Simulation summary

Na2Li2PaSe4 in C2/m was studied in r2SCAN shifted to the HSE06 gap, where its refractive index at 589 nm (at 10° from c) equals 2.15, its refractive index at 589 nm (nearly perpendicular to the bc plane) equals 2.22 and its refractive index at 589 nm (along b) equals 2.29.

Within r²SCAN, DyMg3 in Fm-3m is found to have a shear modulus of 29.7 GPa, a Young's modulus of 72.4 GPa, a Poisson ratio of 0.22, a density of 4.04 g/cm³, a hydrostatic bulk modulus of 43.1 GPa and a universal anisotropy index of 1.7.